Simulation summary

Nb2 O8 Ti1 Zn1 [P2] by r2SCAN -> phonon contribution to the entropy (T = 50 K) 12 J/(mol K), phonon contribution to the entropy (T = 100 K) 50 J/(mol K), phonon contribution to the entropy (T = 200 K) 142 J/(mol K), phonon contribution to the entropy (T = 298 K) 222 J/(mol K), phonon contribution to the entropy (T = 600 K) 401 J/(mol K), phonon contribution to the entropy (T = 1000 K) 546 J/(mol K)
ordered Hg0.75Cd0.25Te [P-43m] by r2SCAN+rVV10 -> phonon contribution to the entropy (T = 50 K) 29.2 J/(mol K), phonon contribution to the entropy (T = 100 K) 54.8 J/(mol K), phonon contribution to the entropy (T = 200 K) 86.4 J/(mol K), phonon contribution to the entropy (T = 298 K) 105.6 J/(mol K), phonon contribution to the entropy (T = 600 K) 140.2 J/(mol K), phonon contribution to the entropy (T = 1000 K) 165.6 J/(mol K)
Fe1 H1 Li1 O5 P1 [P-1] by r2SCAN+U -> phonon contribution to the entropy (T = 50 K) 4.5 J/(mol K), phonon contribution to the entropy (T = 100 K) 23.4 J/(mol K), phonon contribution to the entropy (T = 200 K) 75.6 J/(mol K), phonon contribution to the entropy (T = 298 K) 125.1 J/(mol K), phonon contribution to the entropy (T = 600 K) 241.2 J/(mol K), phonon contribution to the entropy (T = 1000 K) 342.0 J/(mol K)
Pt5 Sr1 [P6/mmm] by r2SCAN -> phonon contribution to the entropy (T = 50 K) 39.0 J/(mol K), phonon contribution to the entropy (T = 100 K) 104.4 J/(mol K), phonon contribution to the entropy (T = 200 K) 195.0 J/(mol K), phonon contribution to the entropy (T = 298 K) 252.0 J/(mol K), phonon contribution to the entropy (T = 600 K) 355.2 J/(mol K), phonon contribution to the entropy (T = 1000 K) 431.4 J/(mol K)
Al1 Cu1 [Pnma] by r2SCAN -> phonon contribution to the entropy (T = 50 K) 3.8 J/(mol K), phonon contribution to the entropy (T = 100 K) 15.8 J/(mol K), phonon contribution to the entropy (T = 200 K) 39.4 J/(mol K), phonon contribution to the entropy (T = 298 K) 56.6 J/(mol K), phonon contribution to the entropy (T = 600 K) 89.8 J/(mol K), phonon contribution to the entropy (T = 1000 K) 114.8 J/(mol K)
Ag1 Ca2 F8 La1 [I4/mmm] by r2SCAN -> phonon contribution to the entropy (T = 50 K) 24 J/(mol K), phonon contribution to the entropy (T = 100 K) 90 J/(mol K), phonon contribution to the entropy (T = 200 K) 224 J/(mol K), phonon contribution to the entropy (T = 298 K) 325 J/(mol K), phonon contribution to the entropy (T = 600 K) 523 J/(mol K), phonon contribution to the entropy (T = 1000 K) 673 J/(mol K)
Dy2HfS5 [Pnma] by r2SCAN -> phonon contribution to the entropy (T = 50 K) 24.0 J/(mol K), phonon contribution to the entropy (T = 100 K) 76.8 J/(mol K), phonon contribution to the entropy (T = 200 K) 173.6 J/(mol K), phonon contribution to the entropy (T = 298 K) 243.2 J/(mol K), phonon contribution to the entropy (T = 600 K) 376.0 J/(mol K), phonon contribution to the entropy (T = 1000 K) 476.0 J/(mol K)
γ-TeO2 [P212121] by r2SCAN -> phonon contribution to the entropy (T = 50 K) 7.8 J/(mol K), phonon contribution to the entropy (T = 100 K) 22.5 J/(mol K), phonon contribution to the entropy (T = 200 K) 49.5 J/(mol K), phonon contribution to the entropy (T = 298 K) 70.8 J/(mol K), phonon contribution to the entropy (T = 600 K) 116.1 J/(mol K), phonon contribution to the entropy (T = 1000 K) 152.7 J/(mol K); vs experimental value: TeO2 (P41212): standard entropy 16.99 cal/(mol K) (298 K)
Au3 Bi4 Y3 [I-43d] by r2SCAN+rVV10 -> phonon contribution to the entropy (T = 50 K) 89 J/(mol K), phonon contribution to the entropy (T = 100 K) 213 J/(mol K), phonon contribution to the entropy (T = 200 K) 370 J/(mol K), phonon contribution to the entropy (T = 298 K) 467 J/(mol K), phonon contribution to the entropy (T = 600 K) 639 J/(mol K), phonon contribution to the entropy (T = 1000 K) 766 J/(mol K)
Al1 Ba2 O5 Y1 [P21/c] by r2SCAN -> phonon contribution to the entropy (T = 50 K) 22.5 J/(mol K), phonon contribution to the entropy (T = 100 K) 70.2 J/(mol K), phonon contribution to the entropy (T = 200 K) 157.5 J/(mol K), phonon contribution to the entropy (T = 298 K) 224.1 J/(mol K), phonon contribution to the entropy (T = 600 K) 363.6 J/(mol K), phonon contribution to the entropy (T = 1000 K) 473.4 J/(mol K)
Cd1 Cl3 K1 [Pnma] by r2SCAN+rVV10 -> phonon contribution to the entropy (T = 50 K) 27.0 J/(mol K), phonon contribution to the entropy (T = 100 K) 75.5 J/(mol K), phonon contribution to the entropy (T = 200 K) 147.5 J/(mol K), phonon contribution to the entropy (T = 298 K) 194.0 J/(mol K), phonon contribution to the entropy (T = 600 K) 279.5 J/(mol K), phonon contribution to the entropy (T = 1000 K) 342.5 J/(mol K)
C6 N6 O3 [P63/m] by r2SCAN+rVV10 -> phonon contribution to the entropy (T = 50 K) 30 J/(mol K), phonon contribution to the entropy (T = 100 K) 80 J/(mol K), phonon contribution to the entropy (T = 200 K) 168 J/(mol K), phonon contribution to the entropy (T = 298 K) 242 J/(mol K), phonon contribution to the entropy (T = 600 K) 414 J/(mol K), phonon contribution to the entropy (T = 1000 K) 572 J/(mol K)